Computed values

ordered InAs0.8Sb0.2 (No. 160) / PBEsol / formation energy per atom -0.15 eV atom⁻¹
Fr2CuI5 (francium copper iodide) (No. 69) / r2SCAN+rVV10 / energy above the hull (EAH) 54 meV/atom / crystallographic density D_x 5.12 g cm⁻³ / ΔH_f (incl. SOC) -0.891 eV atom⁻¹
Rb2AuCl (rubidium gold chloride) (No. 63), -2.4% strain applied along the [010] axis / PET-OMAD-S (machine-learned potential) / volume 35.0 Å³/atom
BaAg3In2 (P6/mmm) / r2SCAN / electric field gradient V_zz at Ba 1.87 ×10²¹ V/m² / Ba quadrupolar asymmetry parameter η_Q 0.00 / magnitude of C_Q(Ba) 10.7 MHz / Ba NQR frequency ν_NQR (highest line) 5.35 MHz / electric field gradient V_zz at Ag 5.06 ×10²¹ V/m² / Ag quadrupolar asymmetry parameter η_Q 0.34
ordered Sr0.6Ca0.4 (No. 166) / r2SCAN / minimum Sr–Ca interatomic distance 4.15 Å / shortest Sr–Sr distance 4.15 Å
GaIr on an a-SiO2 substrate / r2SCAN with HSE06 band edges (remark: a learned potential made the glass; doubtful) / Schottky barrier to the valence band 4.99 eV
YInWO6 (yttrium indium tungsten oxide) (No. 102) / r2SCAN (remark: signs depend on the cell's orientation) / ionic contribution to the Pockels coefficient r33 4.71 pm/V / ionic contribution to the Pockels coefficient r51 0.48 pm/V / ionic contribution to the Pockels coefficient r13 0.35 pm/V
Ni4ZnGa (C2/m) / r2SCAN / width of the energy range where the principal components of Re ε differ in sign 0.00 eV / average interband ε₂ between 800 and 2500 nm 33
CaGe(PO4)2 (No. 12) / r2SCAN / splitting of the top two valence bands 0.30 eV
VNiP (vanadium nickel phosphide) (No. 62), Ni interstitial migration, path: the easiest / r2SCAN on a learned potential's paths / migration energy 0.69 eV
Sc11Nb3O24 (P1), N on O's site, site 1a at 0.44 0.84 0.76 / r2SCAN with HSE06 band edges / ZPL energy for electron capture by the 0 charge state 3.23 eV / E_rel (e⁻ capture at q = 0) 1.25 eV / mean phonon energy E_ph for capture of an electron by the 0 charge state 64 meV / lower limit on the Huang–Rhys factor for electron capture by a center of charge 0 19.4 / emission peak energy for radiative electron capture in charge state 0 1.98 eV
Bi4InTe7 (P-3m1), (0001) surface / r2SCAN+rVV10 / surface formation energy 0.16 J/m²